Computed values

With MACE-MPA-0+D3(BJ) (machine-learned potential), we obtain for Al₂As₃Ga₂Sb (Pmm2) (+1.5% biaxial strain in the (001) plane) a lowest optical phonon frequency at Γ (imaginary shown as negative) of 58.36 cm^-1. Calculations on HfSe₆Te₂Zr₃ (P3m1) (at 4.5 GPa) with r2SCAN meta-GGA yield a N(E) within ~0.4 eV of EF of 0.200 states/eV per atom. With r2SCAN+SOC, we obtain for electrons in Y₃MgAlS₇ (yttrium magnesium aluminum sulfide) (P6₃) a maximum PF/τ at room temperature of 12 ×10¹⁰ W/(m K² s), a maximum PF/τ at 600 K of 16 ×10¹⁰ W/(m K² s) and a maximum PF/τ at 900 K of 18 ×10¹⁰ W/(m K² s). Calculations on CaYNi₁₀ intermetallic (Pmmm) with r2SCAN meta-GGA yield an avg. Bader vol. (Ca) of 12.2 Å³, an avg. Bader vol. (Y) of 14.0 Å³ and an avg. Bader vol. (Ni) of 13.4 Å³. Calculations on K₂LaPmTe₄ (potassium lanthanum promethium telluride) (P2/m) with HSE06 hybrid DFT (remark: 4f levels left out) yield a computed smallest direct band-gap energy Eg,dir of 2.03 eV, a computed band gap including spin-orbit coupling of 1.75 eV and a computed min. direct gap (incl. SOC) of 1.76 eV. Calculations on the Zr₅Si₃/ZnSe (001) interface with r2SCAN meta-GGA yield an interfacial energy of 0.14 J m⁻². With r2SCAN meta-GGA, we obtain for TiAg₃Au₆ intermetallic (P2₁/m) a heat of formation of -0.2 eV atom⁻¹. Calculations on a self-trapped hole in trirutile zinc tantalate with r2SCAN meta-GGA yield an EST of 0.40 eV, an energy level above the valence band maximum of 1.66 eV, a lattice deformation energy of 1.26 eV and a migration barrier of 0.14 eV.